First-principles data

CuAuSn [No. 216] was studied in DFT (PBEsol), where its volume of the unit cell (12 atoms) equals 223.1 Å³ and its volume per atom equals 18.59 Å³. RbAlS2 [C2/c] was studied in DFT (LDA), where its unit cell volume (Z = 4) equals 413.2 Å³ and its volume per atom equals 25.82 Å³.